Computed values

## Al1 Au1 Te2 (space group Ibam)
r²SCAN+rVV10 results
shear modulus of elasticity: 15.0 GPa
E: 37.1 GPa
Poisson's coefficient ν: 0.24
mass density: 6.80 g cm⁻³
bulk modulus of elasticity: 20.1 GPa
elastic anisotropy (universal index): 1.5

## double perovskite Ba2MgTeO6
r²SCAN results
shear modulus of elasticity: 79.7 GPa
E: 198 GPa
Poisson's coefficient ν: 0.24
mass density: 6.44 g cm⁻³
bulk modulus of elasticity: 126 GPa
elastic anisotropy (universal index): 0.48